Calculated properties

With vdW-DF-cx, we obtain for Br [#64] a unit-cell volume (8 atoms) of 234.2 Å³. Calculations on CSeTi3 [#63] with r2SCAN yield a unit-cell volume of 276.0 Å³ and a number of atoms in the cell of 20. With r2SCAN, we obtain for K5PoO6 [C2/m] a cell volume V of 435.6 Å³ and a number of atoms in the cell of 24. Calculations on BeF4LiRb [#173] with r2SCAN yield a unit-cell volume of 200.9 Å³ and a number of formula units Z of 2. Calculations on AuCsF2 [#166] with PBE+D3(BJ) yield a volume of the conventional unit cell (hexagonal axes) of 244.1 Å³, a number of formula units Z of 3 and a volume per atom of 20.35 Å³. With PBEsol, we obtain for CdF8Mg3 [#10] a unit-cell volume (12 atoms) of 143.5 Å³. With HSE06+D3, we obtain for Hf3PtSe8 [#12] a cell volume V (24 atoms) of 594.9 Å³. With MACE-MPA-0+D3(BJ) (machine-learned potential), we obtain for Zr3SiO8 [P-43m] a cell volume V of 130.5 Å³, a number of atoms in the cell of 12 and a volume per atom of 10.87 Å³. With WC, we obtain for Br2Cl2CuInTl [#65] a cell volume of 718.8 Å³ and a number of formula units Z of 4. With vdW-DF-C09, we obtain for Si-III a unit-cell volume (16 atoms) of 296.9 Å³. With r2SCAN+U+rVV10, we obtain for AuBr8Fe2Tl [#2] a cell volume V of 386.3 Å³ and a number of atoms in the cell of 12. With PET-MAD-S 1.6 (machine-learned potential), we obtain for LiRh2Si [#71] a unit cell volume of 94.51 Å³ and a number of atoms in the cell of 8.